Calculated properties

Formula	Space group	Method	Result
In4Se3S	P3m1	r2SCAN+rVV10	unit cell volume (8 atoms) 230.1 Å³; volume per atom 28.76 Å³
Rb3TiS3Br	P63	r2SCAN+rVV10	unit cell volume (16 atoms) 494.6 Å³
spinel ZnGa2O4	Fd-3m	r2SCAN+rVV10	unit cell volume (56 atoms) 573.4 Å³; volume per atom 10.24 Å³
Au2GaAl3 intermetallic	Pmmm	PET-OMat-S (machine-learned potential)	volume of the unit cell 116.6 Å³; number of formula units Z 1
GaSc2BN4	Pm	PBE	cell volume (8 atoms) 94.43 Å³
Li2FeI4	P-42m	r2SCAN+U+rVV10	volume of the unit cell 241.3 Å³; number of atoms in the cell 7; volume per atom 34.47 Å³
Ba3Au2In7	R-3m	PBEsol	unit cell volume (hexagonal axes, Z = 3) 980.6 Å³; volume per atom 27.24 Å³
zircon GdVO4	-	PBE	volume of the unit cell (Z = 4) 337.4 Å³
CaAu8In3	R3m	r²SCAN	unit cell volume (hexagonal axes, 36 atoms) 737.3 Å³
strontium hafnium tantalum oxide Sr3HfTa2O9	Cmmm	MACE-MPA-0 (machine-learned potential)	unit cell volume 409.8 Å³; number of formula units Z 2; volume per atom 13.66 Å³
ZnCr2Se4	Fd-3m	PBE	volume of the conventional unit cell 1189 Å³; number of atoms in the cell 56
gold ruthenium fluoride AuRuF7	P21/m	r2SCAN+rVV10	unit cell volume 267.1 Å³; number of atoms in the cell 18
scandium selenide Sc3Se	Cmcm	AM05	conventional cell volume 330.7 Å³; number of atoms in the cell 16; volume per atom 20.67 Å³
CdZrIrNi intermetallic	F-43m	r2SCAN-L	cell volume V (16 atoms) 265.7 Å³
K2AgPBr6	R-3	r2SCAN+rVV10	volume of the unit cell (hexagonal axes) 874.2 Å³; number of formula units Z 3
SrCaCrTiO6	Pc	r2SCAN+U	unit-cell volume (20 atoms) 224.6 Å³